According to DFT-r2SCAN, SrMnO2 [P63mc] has a cell volume (Z = 2) of 123.9 Å³.
According to SevenNet-0 (machine-learned potential), tetragonal Fe<sub>3</sub>CoNi<sub>12</sub> [P4/mmm] has a cell volume of 175.9 Å³, a number of formula units Z of 1 and a volume per atom of 10.99 Å³.
According to DFT-PBEsol, TiP-type ZrP has a cell volume (Z = 4) of 145.0 Å³.
According to SevenNet-l3i5 (machine-learned potential), cubic Ag<sub>2</sub>O has a cell volume (6 atoms) of 113.6 Å³.
At the PET-OMat-S+D3(BJ) (machine-learned potential) level, rhombohedral Sb<sub>2</sub>Se<sub>2</sub>Te [R-3m] shows a cell volume (hexagonal axes, Z = 3) of 422.9 Å³.
According to r2SCAN+U+rVV10, orthorhombic CrF<sub>5</sub> [P2<sub>1</sub>2<sub>1</sub>2<sub>1</sub>] has a cell volume of 324.5 Å³, a number of atoms in the cell of 24 and a volume per atom of 13.52 Å³.
At the PBE+D3(BJ) level, monoclinic BiSbBr [Cm] shows a cell volume (Z = 8) of 768.1 Å³.
According to DFT-r2SCAN, cubic Ac<sub>2</sub>Pa<sub>2</sub>O<sub>7</sub> [Fd-3m] has a cell volume of 1455 Å³, a number of atoms in the cell of 88 and a volume per atom of 16.53 Å³.
At the r2SCAN+rVV10 level, BiNiSe [Pmn21] shows a cell volume of 122.8 Å³ and a number of formula units Z of 2.
At the r2SCAN+rVV10 level, Li3I2Br [Cmc21] shows a cell volume of 704.9 Å³ and a number of formula units Z of 4.
According to optB86b-vdW, eta-Cu2In [P63/mmc] has a cell volume (6 atoms) of 90.78 Å³.
According to DFT-r2SCAN, LaV3O9 [P21/m] has a cell volume of 345.5 Å³ and a number of formula units Z of 2.
According to DFT-PBE, tetragonal LaNbO<sub>4</sub> [I4<sub>1</sub>/amd] has a cell volume of 402.2 Å³, a number of atoms in the cell of 24 and a volume per atom of 16.76 Å³.
At the SevenNet-0 (machine-learned potential) level, spinel MgRh2O4 [Fd-3m] shows a cell volume of 649.8 Å³ and a number of atoms in the cell of 56.
At the DFT-HSE06 level, trigonal ordered Mg<sub>0.2</sub>Zn<sub>0.8</sub>Se [P3m1] shows a cell volume of 476.4 Å³ and a number of atoms in the cell of 20.
According to RPBE, 3R-ZrCl<sub>2</sub> (remark: it relaxed far from the starting structure) has a cell volume (hexagonal axes, Z = 3) of 248.1 Å³ and a volume per atom of 27.57 Å³.